DFT results

r2SCAN run on MgCuSn (#62) finished: photon-energy span of the hyperbolic band = 0.00 eV, CIELAB chroma C*ab = 14, lightness L* = 69, CIELAB a* = -3, CIE 1976 colour parameter b* = -14, smallest principal plasma frequency ħω_p = 5.04 eV